Computed values

Ba3Tm2O5Cl2 in I4/mmm, neutral Ba vacancy (12-fold site), 24-atom cell, from the pure elements | PET-OMat-S+D3(BJ) (machine-learned potential) | formation energy 8.00 eV